[r²SCAN+U] Hg₂Mn₂SF₆ (space group Fd-3m): B/G = 3.68, longitudinal sound velocity v_L = 4.32 km s⁻¹, v_t = 1.93 km s⁻¹, Debye sound velocity v_D = 2.18 km s⁻¹, Debye characteristic temperature = 262 K, minimum lattice contribution to the thermal conductivity = 0.74 W/(m K)
[r2SCAN meta-GGA] Mg₂Pt₃In (space group Cmmm) (remark: metallic, and in good metals electrons carry most of the heat): B/G = 2.14, longitudinal sound velocity v_L = 4.37 km s⁻¹, v_t = 2.34 km s⁻¹, Debye sound velocity v_D = 2.62 km s⁻¹, Debye characteristic temperature = 308 K, minimum lattice contribution to the thermal conductivity = 0.79 W/(m K)
[r2SCAN meta-GGA] Ni₆Zn₅Si (space group Immm) (remark: metallic, and in good metals electrons carry most of the heat): B/G = 2.48, longitudinal sound velocity v_L = 5.62 km s⁻¹, v_t = 2.88 km s⁻¹, Debye sound velocity v_D = 3.22 km s⁻¹, Debye characteristic temperature = 426 K, minimum lattice contribution to the thermal conductivity = 1.2 W/(m K)
[r2SCAN meta-GGA] La₂NiPN (space group P2₁/m) (remark: metallic, and in good metals electrons carry most of the heat): B/G = 2.25, longitudinal sound velocity v_L = 4.93 km s⁻¹, v_t = 2.61 km s⁻¹, Debye sound velocity v_D = 2.91 km s⁻¹, Debye characteristic temperature = 322 K, minimum lattice contribution to the thermal conductivity = 0.78 W/(m K)
[r²SCAN+U] YFeO₃ (space group P6₃/mmc): B/G = 2.38, longitudinal sound velocity v_L = 7.33 km s⁻¹, v_t = 3.80 km s⁻¹, Debye sound velocity v_D = 4.26 km s⁻¹, Debye characteristic temperature = 544 K, minimum lattice contribution to the thermal conductivity = 1.5 W/(m K); vs experiment: YFeO3 (Pnma): longitudinal speed of sound = 6.9 km/s (single crystal), transverse speed of sound = 4.1 km/s (single crystal, 298 K)
[r2SCAN meta-GGA] W₅NiIr₄ (space group P4/mmm) (remark: metallic, and in good metals electrons carry most of the heat): B/G = 1.84, longitudinal sound velocity v_L = 5.44 km s⁻¹, v_t = 3.05 km s⁻¹, Debye sound velocity v_D = 3.40 km s⁻¹, Debye characteristic temperature = 414 K, minimum lattice contribution to the thermal conductivity = 1.1 W/(m K)
[r²SCAN+rVV10] AgAl₂Te₄ (space group P-42m) (remark: metallic, and in good metals electrons carry most of the heat): B/G = 2.89, longitudinal sound velocity v_L = 3.16 km s⁻¹, v_t = 1.53 km s⁻¹, Debye sound velocity v_D = 1.72 km s⁻¹, Debye characteristic temperature = 163 K, minimum lattice contribution to the thermal conductivity = 0.35 W/(m K)
[r2SCAN meta-GGA] Sr₂Cu₂TeO₆Br₂ (space group P2₁/c): B/G = 1.89, longitudinal sound velocity v_L = 4.39 km s⁻¹, v_t = 2.45 km s⁻¹, Debye sound velocity v_D = 2.72 km s⁻¹, Debye characteristic temperature = 311 K, minimum lattice contribution to the thermal conductivity = 0.76 W/(m K)
[r²SCAN+rVV10] C₉H₁₀N₄O (space group P-1): B/G = 3.06, longitudinal sound velocity v_L = 3.94 km s⁻¹, v_t = 1.88 km s⁻¹, Debye sound velocity v_D = 2.11 km s⁻¹, Debye characteristic temperature = 299 K, minimum lattice contribution to the thermal conductivity = 0.97 W/(m K)
[r2SCAN meta-GGA] LaScZn₁₀ (space group Pmmm) (remark: metallic, and in good metals electrons carry most of the heat): B/G = 1.82, longitudinal sound velocity v_L = 4.69 km s⁻¹, v_t = 2.65 km s⁻¹, Debye sound velocity v_D = 2.94 km s⁻¹, Debye characteristic temperature = 343 K, minimum lattice contribution to the thermal conductivity = 0.85 W/(m K)
[r²SCAN+rVV10] AuSn₄Te₅ (space group I4/mmm) (remark: metallic, and in good metals electrons carry most of the heat): B/G = 2.15, longitudinal sound velocity v_L = 3.37 km s⁻¹, v_t = 1.81 km s⁻¹, Debye sound velocity v_D = 2.02 km s⁻¹, Debye characteristic temperature = 194 K, minimum lattice contribution to the thermal conductivity = 0.41 W/(m K)
[r²SCAN+rVV10] SrGa₂Te₂Se₂ (space group Cccm): B/G = 1.70, longitudinal sound velocity v_L = 3.34 km s⁻¹, v_t = 1.92 km s⁻¹, Debye sound velocity v_D = 2.13 km s⁻¹, Debye characteristic temperature = 204 K, minimum lattice contribution to the thermal conductivity = 0.41 W/(m K)
[r²SCAN+U] Cr₂SiO₄ (space group Fddd): B/G = 1.74, longitudinal sound velocity v_L = 6.99 km s⁻¹, v_t = 3.99 km s⁻¹, Debye sound velocity v_D = 4.43 km s⁻¹, Debye characteristic temperature = 593 K, minimum lattice contribution to the thermal conductivity = 1.7 W/(m K)
[r2SCAN meta-GGA] MgGaAs (space group Cmcm) (remark: metallic, and in good metals electrons carry most of the heat): B/G = 2.03, longitudinal sound velocity v_L = 4.80 km s⁻¹, v_t = 2.62 km s⁻¹, Debye sound velocity v_D = 2.92 km s⁻¹, Debye characteristic temperature = 318 K, minimum lattice contribution to the thermal conductivity = 0.75 W/(m K)
[r2SCAN meta-GGA] Mg₃Zn₂In₂ (space group C2/m) (remark: metallic, and in good metals electrons carry most of the heat): B/G = 2.14, longitudinal sound velocity v_L = 4.02 km s⁻¹, v_t = 2.16 km s⁻¹, Debye sound velocity v_D = 2.41 km s⁻¹, Debye characteristic temperature = 261 K, minimum lattice contribution to the thermal conductivity = 0.61 W/(m K)
[r2SCAN meta-GGA] LaPdScS3 (space group P21/m) (remark: metallic, and in good metals electrons carry most of the heat): B/G = 2.71, longitudinal sound velocity v_L = 4.87 km s⁻¹, v_t = 2.42 km s⁻¹, Debye sound velocity v_D = 2.72 km s⁻¹, Debye characteristic temperature = 297 K, minimum lattice contribution to the thermal conductivity = 0.73 W/(m K)